Computed values

tetragonal Ta9Au2 (I4/mmm, no. 139)
functional: r²SCAN
unit cell volume (Z = 2): 391.8 Å³

rhombohedral Cs2K3CuBi2 (R3m, no. 160)
functional: PBEsol+D3(BJ)
unit cell volume (hexagonal axes): 861.1 Å³
number of formula units Z: 3
volume per atom: 35.88 Å³

trigonal SrMnF6 (P312, no. 149)
functional: MACE-MPA-0 (machine-learned potential)
unit cell volume (Z = 1): 128.7 Å³
volume per atom: 16.08 Å³

tetragonal AuCd2GaS4 (I-42m, no. 121)
functional: GGA-PBEsol
unit cell volume: 364.9 Å³
number of formula units Z: 2
volume per atom: 22.81 Å³

wurtzite aluminium nitride
functional: PET-OMat-S (machine-learned potential)
unit cell volume: 42.53 Å³
number of atoms in the cell: 4

cubic Zr6PbSn (Pm-3, no. 200)
functional: GGA-PBEsol
unit cell volume (8 atoms): 174.6 Å³

hexagonal Ba3Al2C12 (P-6m2, no. 187)
functional: r²SCAN+rVV10
unit cell volume: 255.0 Å³
number of formula units Z: 1
volume per atom: 15.00 Å³

trigonal Al2VS4 (P3m1, no. 156)
functional: r²SCAN
unit cell volume (Z = 2): 277.9 Å³

anatase-type zirconium(IV) oxide (I41/amd, no. 141)
functional: r²SCAN
unit cell volume (Z = 4): 172.3 Å³

tetragonal BaTiO3 (P4mm)
functional: DFT-LDA
unit cell volume (Z = 1): 61.73 Å³

cubic MnCo7 (Im-3m, no. 229)
functional: MEAM (force field)
unit cell volume (16 atoms): 177.7 Å³
volume per atom: 11.11 Å³

trigonal Nb4Mn6NiBe (P-3m1, no. 164)
functional: GGA-PBEsol
unit cell volume (Z = 1): 149.5 Å³

monoclinic Sn5SSe4 (C2/m, no. 12)
functional: r²SCAN
unit cell volume: 534.3 Å³
number of formula units Z: 2

orthorhombic LiAgIn2Sn2Se8 (Imm2, no. 44)
functional: GGA-PBEsol
unit cell volume (Z = 2): 708.3 Å³

orthorhombic CuAl2 (copper dialuminide) (Immm, no. 71)
functional: DFT-LDA
unit cell volume: 82.68 Å³
number of formula units Z: 2
volume per atom: 13.78 Å³

Ga2TeSe (P63mc)
functional: rev-vdW-DF2
unit cell volume: 223.1 Å³
number of formula units Z: 2

Cu2ZnPbS4 (Ama2)
functional: r²SCAN
unit cell volume: 658.3 Å³
number of formula units Z: 4

tetragonal CdZnTe2 (P-4m2, no. 115)
functional: GGA-PBE
unit cell volume: 129.9 Å³
number of formula units Z: 1
volume per atom: 32.47 Å³

AlB2-type HfB2 (P6/mmm)
functional: HSE
unit cell volume (Z = 1): 29.43 Å³

Mg5Cd24SiSe30 (C2)
functional: HSEsol
unit cell volume (Z = 2): 3312 Å³
volume per atom: 27.60 Å³

triclinic InSeH (P1, no. 1)
functional: HSE06+D3(BJ)
unit cell volume: 140.1 Å³
number of formula units Z: 2

tetragonal NiAuSn4 (P4/mmm, no. 123)
functional: PET-OMat-S (machine-learned potential)
unit cell volume: 141.0 Å³
number of atoms in the cell: 6

tetragonal SnBiSbTe4 (I-4m2, no. 119)
functional: PET-OMAD-S (machine-learned potential)
unit cell volume: 461.3 Å³
number of atoms in the cell: 14

hexagonal La8NiAl3 (P63mc, no. 186)
functional: GGA-PBE
unit cell volume (Z = 2): 708.2 Å³
volume per atom: 29.51 Å³

tetragonal SrAl4 (I4/mmm, no. 139)
functional: GGA-PBEsol
unit cell volume (10 atoms): 218.1 Å³

Mg2Si2P2SbAs (P1)
functional: r²SCAN
unit cell volume: 188.2 Å³
number of formula units Z: 1

tetragonal CdHg4Se2Te3 (I-4m2, no. 119)
functional: r²SCAN
unit cell volume: 660.4 Å³
number of formula units Z: 2

HfZr3Pd2 (P4mm)
functional: r²SCAN+SOC
unit cell volume: 118.9 Å³
number of formula units Z: 1

orthorhombic InGa2P2As (Imm2, no. 44)
functional: r²SCAN+SOC
unit cell volume: 273.6 Å³
number of formula units Z: 2
volume per atom: 22.80 Å³

orthorhombic CaLa2AgAl3Ge2 (Amm2, no. 38)
functional: GGA-PBEsol
unit cell volume: 395.6 Å³
number of atoms in the cell: 18

rhombohedral CuGaTi2O6 (R3, no. 146)
functional: GGA-PBEsol
unit cell volume (hexagonal axes): 301.8 Å³
number of formula units Z: 3
volume per atom: 10.06 Å³

stillwellite-type calcium borophosphate
functional: DFT-LDA
unit cell volume (Z = 3): 246.0 Å³